{"compound": "MgMo2O4", "space_group": "Fd-3m", "method": "r2SCAN+U", "stabilization energy of the most stable spin configuration found, collinear or not, relative to the trial's own configuration [meV per magnetic atom]": 0.0, "energy gain of noncollinear order at fixed geometry [meV per magnetic atom]": 3.2, "noncollinear stabilization energy relative to the most stable collinear configuration [meV per magnetic atom]": 0.0, "energy gain of noncoplanar order over the lowest coplanar or collinear state [meV per magnetic atom]": 0.0, "energy of the FM state above the lowest magnetic order (collinear or noncollinear) [meV per magnetic atom]": 217.4, "magnetization allowing for noncollinear spins [T]": 0.00}